Computed values

- BSe in R-3m, at 1.5 GPa: DD-RSH-CAM calculated VBM–CBM gap 2.62 eV
- In3Pt2 in C2/m: HSEsol calculated VBM–CBM gap 0.00 eV
- Zn2HfSnO6 in R3, 2 + 2 superlattice: hybrid DFT (HSE06) calculated VBM–CBM gap 4.21 eV
- La3NTe3 in No. 12: hybrid DFT (HSE06) calculated VBM–CBM gap 1.75 eV
- Pb3SSe3Zn in No. 38, under 2 GPa: evGW0@r2SCAN calculated VBM–CBM gap 0.69 eV
- C20H12N2O4Pb in No. 2: r2SCAN+rVV10 calculated VBM–CBM gap 2.47 eV
- Cs2MgHF3 in Immm: DFT (r2SCAN) calculated VBM–CBM gap 4.96 eV
- FeO5Sr2Tl in No. 36: r2SCAN+U calculated VBM–CBM gap 1.85 eV
- alpha-quartz GeO2 in No. 154: hybrid DFT (HSE06) calculated VBM–CBM gap 5.46 eV; vs expt.: band gap = 6.6 eV (hexagonal, quartz type)
- Zn4P6N12S in I-43m, -4.5% uniaxial strain along [111], other dimensions held: hybrid DFT (HSE06) calculated VBM–CBM gap 6.04 eV
- ordered In0.5Al0.5N in No. 160, +1.6% (10-10) biaxial strain, out-of-plane dimension fixed: GW (G0W0@HSE06) calculated VBM–CBM gap 2.05 eV; vs expt.: In0.5Al0.5N (alloy, wurtzite, P63mc): optical gap = 2.56 eV (film, sputtered on sapphire, degenerate n-type 10^20-10^21 cm-3, Burstein-Moss shifted)
- NO2Zr6(001) surface in No. 58, 4.9 Å thin film: DFT (PBEsol) calculated VBM–CBM gap 0.00 eV